DFT (r2SCAN) run on Ga2Rh4NiFe (P4/mmm) finished: distance to the convex hull = 0.0 meV/atom, E_coh = 5.08 eV atom⁻¹, D(E_F) = 0.64 per eV per atom, band value of the electronic specific heat coefficient = 12.00 mJ/(mol K²), crystal density = 10.48 g/cm^3
PBEsol+DMFT run on AlCo3Ti2 (Cmmm) finished: Sommerfeld coefficient γ = 28.260 mJ/(mol K²)
DFT (r2SCAN) run on U4EuN5 (R-3m) finished: distance to the convex hull = 21 meV/atom, E_coh = 6.30 eV atom⁻¹, D(E_F) = 0.73 per eV per atom, band value of the electronic specific heat coefficient = 17.2 mJ/(mol K²), crystal density = 12.9 g/cm^3, ΔH_f (incl. SOC) = -1.540 eV atom⁻¹
r2SCAN+U run on CrNbO4 (C2/m) finished: vibrational entropy S_vib at T = 50 K = 3.0 J/(mol K), vibrational entropy S_vib at T = 100 K = 17.4 J/(mol K), vibrational entropy S_vib at T = 200 K = 57.6 J/(mol K), vibrational entropy S_vib at T = 298 K = 96.0 J/(mol K), vibrational entropy S_vib at T = 600 K = 183.0 J/(mol K), vibrational entropy S_vib at T = 1000 K = 255.0 J/(mol K)